DFT results

- Ag2HfF7 (space group Cmcm): r2SCAN meta-GGA unit-cell volume (Z = 4) 599.2 Å³